DFT results

compound; space group; theory; heat of formation [eV atom⁻¹]
monoclinic IrBiAs; P21/c, monoclinic; r2SCAN; -0.3